monoclinic Mn5O8B2 [C2, no. 5]
functional: r²SCAN+U
volume of the unit cell: 350.1 Å³
number of formula units Z: 2
volume per atom: 11.67 Å³